Simulation summary

According to LDA, LuHTeSe (space group Pm) has a cell volume V (Z = 2) of 191.5 Å³.

According to MACE-MPA-0 (machine-learned potential), Cu4AgSn (space group C2) has a cell volume V (Z = 2) of 175.5 Å³.

According to r2SCAN+rVV10, AgSb2F12 (space group P-1) has a cell volume V of 205.1 Å³ and a number of formula units Z of 1.

At the MACE-MPA-0 (machine-learned potential) level, CaAs2 (space group P21/m) shows a cell volume V of 137.6 Å³ and a number of atoms in the cell of 6.

According to r2SCAN+rVV10, vacancy-ordered double perovskite K2TiCl6 (space group Fm-3m) has a cell volume V (Z = 4) of 908.3 Å³.

According to PET-OMat-S (machine-learned potential), CuSn2Sb3 (space group Cm) has a cell volume V (24 atoms) of 782.8 Å³.

According to GGA-PBEsol, bcc Fe (space group Im-3m) has a cell volume V of 21.69 Å³ and a number of atoms in the cell of 2.

According to r²SCAN, Ta6AlSn (space group Pm-3) has a cell volume V (8 atoms) of 143.9 Å³.

At the r2SCAN+rVV10 level, TiRuTeO7 (space group C2221) shows a cell volume V (40 atoms) of 424.4 Å³ and a volume per atom of 10.61 Å³.

According to EAM (force field), hexagonal close-packed Ta (remark: doubtful: it relaxed to a cell whose proportions differ from the given one's by over 8%) has a cell volume V of 35.48 Å³ and a number of atoms in the cell of 2.

At the GGA-PBEsol level, ordered Ga0.5Al0.5As0.75P0.25 (space group Pm) shows a cell volume V of 177.2 Å³, a number of atoms in the cell of 8 and a volume per atom of 22.15 Å³.

At the MACE-MPA-0 (machine-learned potential) level, RhAl4Ge (space group I41/amd) shows a cell volume V of 427.7 Å³ and a number of atoms in the cell of 24.

At the vdW-DF3-opt2 level, La4Ir2I3 (space group R-3m) shows a cell volume V (hexagonal axes, 27 atoms) of 878.0 Å³.

At the optB88-vdW level, Ba2HFCl2 (space group P-4m2) shows a cell volume V of 139.8 Å³ and a number of formula units Z of 1.

According to r2SCAN+U, CsKVF7 (space group Pmmn) has a cell volume V (20 atoms) of 350.2 Å³.

According to HSE, Hf2N2Se (space group P-3m1) has a cell volume V (5 atoms) of 73.75 Å³ and a volume per atom of 14.75 Å³.

At the r²SCAN level, Hf5Au3 (space group P4/mmm) shows a cell volume V of 159.2 Å³ and a number of formula units Z of 1.

At the SevenNet-l3i5 (machine-learned potential) level, HFeO2 (space group Pnma) shows a cell volume V of 142.1 Å³, a number of formula units Z of 4 and a volume per atom of 8.883 Å³.

According to MACE-MPA-0 (machine-learned potential), Nb7Pb (space group I4/mmm) has a cell volume V (Z = 2) of 300.9 Å³ and a volume per atom of 18.80 Å³.

At the HSE level, RbCaYF6 (space group P-6) shows a cell volume V (Z = 1) of 125.2 Å³.

According to PET-OMat-S (machine-learned potential), WP (space group Fm-3m) has a cell volume V of 123.4 Å³ and a number of formula units Z of 4.

At the PBE+U level, K3CoF6 (space group Fm-3m) shows a cell volume V (Z = 4) of 665.2 Å³ and a volume per atom of 16.63 Å³.

According to r2SCAN+rVV10, ZnNbOCl4 (space group Cm) has a cell volume V of 605.4 Å³ and a number of atoms in the cell of 28.

According to TM, HfNi2Si2 (space group I4/mmm) has a cell volume V (Z = 2) of 131.9 Å³.

According to r²SCAN, In2AsSb2P5 (space group I-4m2) has a cell volume V of 489.4 Å³ and a number of formula units Z of 2.

At the r²SCAN level, Rb3ReH6 (space group Fm-3m) shows a cell volume V (40 atoms) of 699.5 Å³ and a volume per atom of 17.49 Å³.

At the GGA-PBEsol level, MnInAl (space group Fmmm) shows a cell volume V (24 atoms) of 425.6 Å³.

According to r²SCAN, La2NiH6 (space group P3m1) has a cell volume V of 113.8 Å³, a number of atoms in the cell of 9 and a volume per atom of 12.64 Å³.

At the r²SCAN level, D022 NbPd3 (space group I4/mmm) shows a cell volume V of 122.2 Å³, a number of formula units Z of 2 and a volume per atom of 15.27 Å³.

At the r²SCAN level, TiSn3S4Se4 (space group C2/m) shows a cell volume V (24 atoms) of 591.6 Å³.

At the HSE level, Ba4Ca3ScSb4 (space group I-42m) shows a cell volume V (Z = 2) of 866.1 Å³.

According to PET-OMat-S (machine-learned potential), VFeCo6 (space group P-6m2) has a cell volume V of 86.39 Å³, a number of atoms in the cell of 8 and a volume per atom of 10.80 Å³.